First-principles data

DFT-r2SCAN run on MgAgP (F-43m) finished: largest shear thickness coupling k2 = 0.7 %, largest clamped film e31f = 0.24 C/m², largest harvesting figure = 0.31 GPa